Computed values

When SrAl3Ge in I4mm is calculated with DFT (r2SCAN), the shear modulus of elasticity is 20.4 GPa, the modulus of elasticity is 54.6 GPa, the Poisson ratio is 0.34, the theoretical density is 3.69 g/cm^3, the hydrostatic bulk modulus is 55.8 GPa and the AU is 1.8. When CaFe6Al6 in Immm is calculated with DFT (r2SCAN), the shear modulus of elasticity is 80.3 GPa, the modulus of elasticity is 195 GPa, the Poisson ratio is 0.22, the theoretical density is 4.83 g/cm^3, the hydrostatic bulk modulus is 114 GPa and the AU is 0.86. When Zr5VSb2 in I4/mcm is calculated with DFT (r2SCAN), the shear modulus of elasticity is 52.3 GPa, the modulus of elasticity is 135 GPa, the Poisson ratio is 0.29, the theoretical density is 7.16 g/cm^3, the hydrostatic bulk modulus is 104 GPa and the AU is 0.98. When Sc5Cu4Zn in P4/mmm is calculated with DFT (r2SCAN), the shear modulus of elasticity is 45.7 GPa, the modulus of elasticity is 118 GPa, the Poisson ratio is 0.29, the theoretical density is 5.24 g/cm^3, the hydrostatic bulk modulus is 92.9 GPa and the AU is 0.36. We ran DFT (r2SCAN) on RhIrPt2 in R3m and found that its shear modulus of elasticity is 112 GPa, its modulus of elasticity is 298 GPa, its Poisson ratio is 0.33, its theoretical density is 19.4 g/cm^3, its hydrostatic bulk modulus is 295 GPa and its AU is 0.35. We ran DFT (r2SCAN) on Ta2NiP in Amm2 and found that its shear modulus of elasticity is 114 GPa, its modulus of elasticity is 297 GPa, its Poisson ratio is 0.30, its theoretical density is 13.2 g/cm^3, its hydrostatic bulk modulus is 246 GPa and its AU is 0.39. Measurements on NaMnAs (P4/nmm) find a density of 4.09 g/cm³ (Cu2Sb type, measured density). When NaMnAs in P4/nmm is calculated with DFT (r2SCAN), the shear modulus of elasticity is 28.4 GPa, the modulus of elasticity is 68.9 GPa, the Poisson ratio is 0.22, the theoretical density is 4.13 g/cm^3, the hydrostatic bulk modulus is 40.4 GPa and the AU is 0.28. When ScZrPd4Ga2 in P-6m2 is calculated with DFT (r2SCAN), the shear modulus of elasticity is 42.4 GPa, the modulus of elasticity is 116 GPa, the Poisson ratio is 0.37, the theoretical density is 8.56 g/cm^3, the hydrostatic bulk modulus is 145 GPa and the AU is 0.21. When Ta3TeI7 in P6_3mc is calculated with r2SCAN+rVV10, the shear modulus of elasticity is 18.3 GPa, the modulus of elasticity is 45.5 GPa, the Poisson ratio is 0.24, the theoretical density is 7.34 g/cm^3, the hydrostatic bulk modulus is 24.6 GPa and the AU is 3.7. When ordered Y2Se0.25S0.75 in R-3m is calculated with r2SCAN+rVV10, the shear modulus of elasticity is 27.8 GPa, the modulus of elasticity is 72.8 GPa, the Poisson ratio is 0.31, the theoretical density is 4.67 g/cm^3, the hydrostatic bulk modulus is 63.9 GPa and the AU is 0.43. We ran DFT (r2SCAN) on BiMoO4 in Cmcm and found that its shear modulus of elasticity is 66 GPa and its modulus of elasticity is 171 GPa. In experiments on ZrO2 (Pnma), the bulk modulus is 316 GPa (OII). In experiments on ZrO2 (monoclinic, P21/c), the shear modulus is 97 GPa (polycrystal, extrapolated to zero porosity). In experiments on ZrO2 (phase not stated), the Young's modulus is 210 GPa (approximate) and the Poisson's ratio is 0.3 (ceramic). In experiments on ZrO2 (α, P21/c), the density is 5.68 g/cm³. When ZrO2 (zirconia) in Pnma is calculated with DFT (r2SCAN), the shear modulus of elasticity is 74.7 GPa, the modulus of elasticity is 194 GPa, the Poisson ratio is 0.30, the theoretical density is 5.77 g/cm^3, the hydrostatic bulk modulus is 159 GPa and the AU is 0.99.